{"compound": "Re-Co-Ni compound ReCoNi₂", "space_group": "Cmcm", "method": "DFT (r2SCAN)", "density [g/cm³]": 13.15, "energy above competing phases [meV/atom]": 162, "cohesive energy [eV/atom]": 5.28, "states at Fermi level [per eV per atom]": 1.02}
{"compound": "RbPd4Se2", "space_group": "Cmmm", "method": "DFT (r2SCAN)", "density [g/cm³]": 7.40, "energy above competing phases [meV/atom]": 39, "states at Fermi level [per eV per atom]": 0.72}
{"compound": "bismuth ruthenium oxide (BiRu₂O₅)", "space_group": "Pnma", "method": "r²SCAN+rVV10", "density [g/cm³]": 9.08, "energy above competing phases [meV/atom]": 73, "cohesive energy [eV/atom]": 4.93, "states at Fermi level [per eV per atom]": 0.34}
{"compound": "Fe18Al20Ge", "space_group": "P2/m", "method": "DFT (r2SCAN)", "density [g/cm³]": 5.22, "energy above competing phases [meV/atom]": 66, "cohesive energy [eV/atom]": 4.27, "states at Fermi level [per eV per atom]": 0.53}
{"compound": "rubidium lead ruthenium fluoride (Rb₂₄Pb₇RuF₄₈)", "space_group": "P-1", "method": "DFT (r2SCAN)", "density [g/cm³]": 4.66, "energy above competing phases [meV/atom]": 36, "cohesive energy [eV/atom]": 3.77}
{"compound": "scandium selenide (ScSe₅)", "space_group": "P2₁/c", "method": "DFT (r2SCAN)", "density [g/cm³]": 4.50, "energy above competing phases [meV/atom]": 123, "cohesive energy [eV/atom]": 3.48}
{"compound": "thallium uranium oxide (Tl₂UO₆)", "space_group": "P321", "method": "DFT (r2SCAN)", "density [g/cm³]": 9.39, "energy above competing phases [meV/atom]": 75, "cohesive energy [eV/atom]": 4.76}
{"compound": "NiSc2O5", "space_group": "C2/c", "method": "r²SCAN+U", "density [g/cm³]": 4.45, "energy above competing phases [meV/atom]": 142}